compound, symmetry, theory, result
HfZr3S8, P4/mmm, PBEsol, unit cell volume (12 atoms) 235.7 Å³
ZrNb5CN5, P3m1, PET-MAD-S 1.6 (machine-learned potential), unit cell volume 132.6 Å³; number of atoms in the cell 12; volume per atom 11.05 Å³
Heusler Ru2NbGa, Fm-3m, PBE, unit cell volume (16 atoms) 237.8 Å³
SrFeSi, P4/nmm, r2SCAN+rVV10, unit cell volume (Z = 2) 129.0 Å³
HfZrSi3Ge, Cm, r2SCAN, unit cell volume 404.2 Å³; number of formula units Z 4
Ca2La2Zn, Cmcm, SevenNet-0 (machine-learned potential), unit cell volume (20 atoms) 680.0 Å³
HfTiFe3As2, R3m, vdW-DF3-opt2, "unit cell volume (hexagonal axes, Z = 3) 281.7 Å³; volume per atom 13.41 Å³"
Mg3WO6, "R3, No. 146", r2SCAN, unit cell volume (hexagonal axes) 315.0 Å³; number of atoms in the cell 30; volume per atom 10.50 Å³
NiNb2O6, P42/mnm, r2SCAN+U, unit cell volume (Z = 2) 203.8 Å³
MnSc3Hf3N8, R-3m, r2SCAN, "unit cell volume (hexagonal axes, Z = 3) 526.0 Å³; volume per atom 11.69 Å³"
Ta4V4Ga3Ge, P2/m, PBEsol, unit cell volume (12 atoms) 177.8 Å³
MoSnS2Se2, "P-6m2, No. 187", HSE06+D3(BJ), unit cell volume 120.2 Å³; number of atoms in the cell 6